[r²SCAN] Hf2NbB6 (space group P6/mmm): Hf-site V_zz = 8.96 ×10²¹ V/m², η of the EFG at Hf = 0.00, abs(C_Q) for Hf = 730 MHz, frequency of the uppermost Hf NQR line = 156 MHz, Nb-site V_zz = 5.63 ×10²¹ V/m², η of the EFG at Nb = 0.00
[r²SCAN] LaHfZrIr2 (space group I-4m2): La-site V_zz = 8.03 ×10²¹ V/m², η of the EFG at La = 0.00, abs(C_Q) for La = 40.0 MHz, frequency of the uppermost La NQR line = 8.58 MHz, η of the EFG at Hf = 0.00
[r²SCAN] CaAuGaAl (space group C2/m): Ca-site V_zz = 2.30 ×10²¹ V/m², η of the EFG at Ca = 0.66, abs(C_Q) for Ca = 2.27 MHz, frequency of the uppermost Ca NQR line = 0.464 MHz, Ga-site V_zz = 3.92 ×10²¹ V/m², η of the EFG at Ga = 0.52
[r²SCAN] CaHfTaIr2 (space group No. 119): Ta-site V_zz = 19.2 ×10²¹ V/m², η of the EFG at Ta = 0.00, abs(C_Q) for Ta = 1474 MHz, frequency of the uppermost Ta NQR line = 316 MHz
[r²SCAN] SrRhGa (space group Pnma): Ga-site V_zz = 3.94 ×10²¹ V/m², η of the EFG at Ga = 0.91, abs(C_Q) for Ga = 16.3 MHz, frequency of the uppermost Ga NQR line = 9.20 MHz
[r2SCAN+U] CaTi2O(PO4)2 (space group Pnma): Ca-site V_zz = 1.26 ×10²¹ V/m², η of the EFG at Ca = 0.49, abs(C_Q) for Ca = 1.24 MHz, frequency of the uppermost Ca NQR line = 0.260 MHz
[r²SCAN] Ca4RuGa (space group C2/c): Ru-site V_zz = 4.95 ×10²¹ V/m², η of the EFG at Ru = 0.45, abs(C_Q) for Ru = 55.1 MHz, frequency of the uppermost Ru NQR line = 15.9 MHz, Ga-site V_zz = -4.32 ×10²¹ V/m², η of the EFG at Ga = 0.35
[r2SCAN+rVV10] ScPuBr5 (space group P21/m): Sc-site V_zz = 1.80 ×10²¹ V/m², η of the EFG at Sc = 0.87, abs(C_Q) for Sc = 9.56 MHz, frequency of the uppermost Sc NQR line = 1.88 MHz
[r²SCAN] Pa2AsN2 (space group P-3m1): As-site V_zz = 1.54 ×10²¹ V/m², η of the EFG at As = 0.00, abs(C_Q) for As = 11.5 MHz, frequency of the uppermost As NQR line = 5.77 MHz, N-site V_zz = -0.54 ×10²¹ V/m², η of the EFG at N = 0.00
[r2SCAN+rVV10] K2NaAgCl4 (space group No. 74): Na-site V_zz = -0.32 ×10²¹ V/m², η of the EFG at Na = 0.42, abs(C_Q) for Na = 0.792 MHz, frequency of the uppermost Na NQR line = 0.408 MHz, Ag-site V_zz = -2.17 ×10²¹ V/m², η of the EFG at Ag = 0.18
[r²SCAN] SrRu(BO3)2 (space group No. 148): O-site V_zz = 8.17 ×10²¹ V/m², η of the EFG at O = 0.99, abs(C_Q) for O = 5.06 MHz, frequency of the uppermost O NQR line = 1.34 MHz
[r²SCAN] Sc2Mg3Ag4 (space group No. 164): Sc-site V_zz = 0.50 ×10²¹ V/m², η of the EFG at Sc = 0.00, abs(C_Q) for Sc = 2.68 MHz, frequency of the uppermost Sc NQR line = 0.574 MHz